Calculated properties

Crystal  Symmetry  Theory  Remark  γ_surf [J/m2]
tetragonal Mn2Pd9Sb(113) surface  No. 123  r²SCAN  -  1.35
trigonal GaBCH3F3(20-21) surface  No. 164  r²SCAN+D4  perhaps lowered by a distortion  0.06